Simulation summary

Compound & Space group & Functional & Result \\
\hline
CdCl6Rh & R-3 & r2SCAN & unit cell volume (hexagonal axes) 540.9 Å³; number of formula units Z 3 \\
boron nitride & Fmm2 & LDA & unit cell volume 69.00 Å³; number of atoms in the cell 8; volume per atom 8.625 Å³ \\
Cd3MgSTe5Zn2 & Cm & PBEsol & unit cell volume 718.1 Å³; number of atoms in the cell 24 \\
ordered Na0.25Li0.75F & Pm-3m & PET-OMAD-S (machine-learned potential) & unit cell volume 76.25 Å³; number of atoms in the cell 8 \\
ScRh3B2 & P6/mmm & HSE06 & unit cell volume 74.34 Å³; number of atoms in the cell 6 \\
Ga2N4NiZr & Pmn21 & r2SCAN & unit cell volume (Z = 2) 196.2 Å³ \\
Zr(SO4)2 & P-3m1 & r2SCAN+D4 & unit cell volume (11 atoms) 144.0 Å³; volume per atom 13.09 Å³ \\
Al2Mo & Cmmm & r2SCAN-L & unit cell volume (12 atoms) 180.1 Å³; volume per atom 15.01 Å³ \\